Computed values

TaCrB3 (Cmcm) | PBEsol | crystal density: 10.07 g cm⁻³ | DOS(E$_{F}$): 0.45 per eV per atom
CsHf3SnSb4 (P6/mmm) | r2SCAN+rVV10 | crystal density: 7.76 g cm⁻³ | energy above the lowest-energy combination of other phases: 192 meV per atom | cohesive energy of the solid: 4.34 eV/atom | DOS(E$_{F}$): 0.59 per eV per atom
Ba$_{3}$AsTe (No. 70) | r2SCAN | crystal density: 4.13 g cm⁻³ | energy above the lowest-energy combination of other phases: 32 meV per atom | cohesive energy of the solid: 3.74 eV/atom | DOS(E$_{F}$): 0.10 per eV per atom
Cs2PdBi2 (Cmcm) | PBE | crystal density: 6.07 g cm⁻³ | energy above the lowest-energy combination of other phases: -51 meV per atom | cohesive energy of the solid: 2.45 eV/atom
NaAsS2 (C2/c) | PBE | crystal density: 2.87 g cm⁻³ | cohesive energy of the solid: 3.15 eV/atom; vs measured: NaAsS2 (monoclinic, P21/c): density = 2.86 g/cm³ (directly measured density)
NaTcSi$_{2}$O$_{6}$ (No. 15) | r2SCAN | crystal density: 4.18 g cm⁻³ | energy above the lowest-energy combination of other phases: 59 meV per atom | cohesive energy of the solid: 5.82 eV/atom
PbGaGeH (No. 156) | r2SCAN | crystal density: 7.572 g cm⁻³ | average nearest-neighbor distance ⟨d$_{NN}$⟩: 2.106 Å | unit-cell parameter a: 4.179 Å | mean Pb-site bond distance (CN = 3): 2.520 Å
RbNb$_{2}$O$_{4}$ (No. 25) | r2SCAN | crystal density: 5.21 g cm⁻³ | energy above the lowest-energy combination of other phases: 14 meV per atom | cohesive energy of the solid: 6.14 eV/atom | DOS(E$_{F}$): 0.30 per eV per atom
CuNb$_{2}$PS$_{2}$ (No. 187) | r2SCAN | crystal density: 5.86 g cm⁻³ | cohesive energy of the solid: 5.35 eV/atom | DOS(E$_{F}$): 0.17 per eV per atom
Hf6OsTe2 (P-62m) | rev-vdW-DF2 | crystal density: 13.39 g cm⁻³ | energy above the lowest-energy combination of other phases: 42 meV per atom | DOS(E$_{F}$): 0.57 per eV per atom
La$_{11}$Hg$_{3}$N$_{5}$ (No. 38) | r2SCAN | crystal density: 7.64 g cm⁻³ | cohesive energy of the solid: 4.61 eV/atom | DOS(E$_{F}$): 0.68 per eV per atom
Li2UO4 (Pbam) | r2SCAN | crystal density: 6.43 g cm⁻³ | energy above the lowest-energy combination of other phases: 20 meV per atom | cohesive energy of the solid: 5.75 eV/atom
Ge(NH$_{3}$)Br$_{2}$ (No. 8) | r2SCAN+D4 | crystal density: 3.17 g cm⁻³ | energy above the lowest-energy combination of other phases: 13 meV per atom
KBaMn$_{2}$O$_{5}$ (No. 71) | r2SCAN | crystal density: 5.08 g cm⁻³ | energy above the lowest-energy combination of other phases: 175 meV per atom | cohesive energy of the solid: 4.79 eV/atom
VSbO$_{4}$ (No. 109) | r2SCAN+U | crystal density: 5.94 g cm⁻³ | energy above the lowest-energy combination of other phases: -31 meV per atom; vs measured: VSbO4 (P42/mnm): density = 5980 kg/m³
Sc2CS (R-3m) | r2SCAN+rVV10 | crystal density: 3.67 g cm⁻³ | cohesive energy of the solid: 6.39 eV/atom | DOS(E$_{F}$): 0.032 per eV per atom
Tl$_{2}$FeAlO$_{4}$ (No. 82) | r2SCAN+U | crystal density: 7.24 g cm⁻³
NiPtO$_{2}$(OH)$_{2}$ (No. 43) | r2SCAN+U | crystal density: 8.03 g cm⁻³
ScCr$_{6}$Ge$_{6}$ (No. 191), NSP calculation | r2SCAN | crystal density: 7.35 g cm⁻³ | cohesive energy of the solid: 3.78 eV/atom | DOS(E$_{F}$): 0.62 per eV per atom
LiRh$_{2}$Ge (No. 225) | PBEsol | crystal density: 9.54 g cm⁻³ | DOS(E$_{F}$): 0.26 per eV per atom
NaPbSb (No. 186) | r2SCAN+rVV10 | crystal density: 6.17 g cm⁻³ | energy above the lowest-energy combination of other phases: -3 meV per atom | cohesive energy of the solid: 2.64 eV/atom
rocksalt SrTe (No. 225) | r2SCAN | crystal density: 4.74 g cm⁻³ | cohesive energy of the solid: 4.07 eV/atom; vs measured: density = 4.83 g/cm³ (rock-salt), cohesive energy = 165 kcal/mol
In (No. 139), -2.4% axial strain in the [100] direction | PBEsol | crystal density: 7.485 g cm⁻³; vs measured: unstrained In (face-centred tetragonal, I4/mmm): density = 7.3 g/cm³ (293.2 K)
Cs$_{2}$CrSnCl$_{6}$ (No. 139) | r2SCAN | crystal density: 3.61 g cm⁻³ | cohesive energy of the solid: 3.31 eV/atom | DOS(E$_{F}$): 0.094 per eV per atom
RbAuSe (Pmma) | r2SCAN+rVV10 | crystal density: 6.43 g cm⁻³ | energy above the lowest-energy combination of other phases: 5 meV per atom | cohesive energy of the solid: 3.26 eV/atom
LiSbS$_{2}$ (No. 33) | r2SCAN | crystal density: 3.65 g cm⁻³ | energy above the lowest-energy combination of other phases: 34 meV per atom | cohesive energy of the solid: 3.26 eV/atom
ordered Sr$_{0.5}$Ca$_{0.5}$SiO$_{3}$ (No. 225), NSP calculation | r2SCAN | crystal density: 4.91 g cm⁻³ | cohesive energy of the solid: 6.05 eV/atom
BaSrInNbO$_{6}$ (No. 216) | r2SCAN | crystal density: 6.27 g cm⁻³ | energy above the lowest-energy combination of other phases: 23 meV per atom | cohesive energy of the solid: 5.85 eV/atom
MgBeS2 (I-42d) | r2SCAN | crystal density: 2.23 g cm⁻³ | energy above the lowest-energy combination of other phases: 63 meV per atom | cohesive energy of the solid: 4.24 eV/atom
CaCu2SiSe4 (I222) | r2SCAN | crystal density: 4.79 g cm⁻³ | energy above the lowest-energy combination of other phases: 85 meV per atom | cohesive energy of the solid: 3.86 eV/atom
Ba$_{3}$WO$_{6}$ (No. 148) | r2SCAN | crystal density: 6.77 g cm⁻³ | energy above the lowest-energy combination of other phases: 31 meV per atom | cohesive energy of the solid: 6.02 eV/atom
HgTe (No. 62) | r2SCAN+rVV10 | crystal density: 8.41 g cm⁻³ | cohesive energy of the solid: 1.71 eV/atom; vs measured: HgTe (F-43m): density = 8.17 g/cm³, cohesive energy = 1.65 eV per atom